Calculated properties

brannerite-type MgV2O6, (2 0 -1) surface plane, outermost layer O, subsurface V by r²SCAN -> surface energy 0.8 J/m²
lanthanum rhodium oxide La6RhO12 (space group #148), (21-31) surface plane by r²SCAN -> surface energy 0.7 J/m²
intermetallic Pd2ZnIn (space group #225), (1 1 0) surface plane, 11.1-Å-thick slab by GGA-PBEsol -> surface energy 1.1 J/m²
vanadium cobalt nickel silicide VCo2NiSi5 (space group #156), (11-20) surface plane, 3.8-Å-thick slab by vdW-DF-C09 (remark: doubtful: it includes the strain energy of another functional's geometry) -> surface energy 2.3 J/m²
intermetallic BaAgSn (space group #198), (0 0 1) surface plane, 14.5-Å-thick slab by SevenNet-0 (machine-learned potential) -> surface energy 0.4 J/m²
Ge6As2Te9 (space group #160), (01-12) surface plane by r2SCAN+rVV10 -> surface energy 0.3 J/m²
intermetallic LaMg11Ag (space group #12), (0 0 1) surface plane, outermost layer half a plane of MgAg, subsurface 2 Mg by r²SCAN -> surface energy 0.9 J/m²
calcium lanthanum silver telluride CaLaAgTe3 (space group #11), (1 1 0) surface plane, 7.7-Å-thick slab by LDA (remark: doubtful: it includes the strain energy of another functional's geometry) -> surface energy 0.6 J/m²
orthorhombic PdSe2, (0 0 1) surface plane, outermost layer Se, subsurface Pd by r2SCAN+rVV10 -> surface energy 0.2 J/m²
Zn2SiO5 (space group #44), (1 0 1) surface plane by r²SCAN -> surface energy 0.7 J/m²
intermetallic Li2AuSn (space group #216), (2 1 0) surface plane by r²SCAN -> surface energy 0.8 J/m²
wurtzite BP, (10-10) surface plane, outermost layer BP, subsurface BP by r²SCAN -> surface energy 1.6 J/m²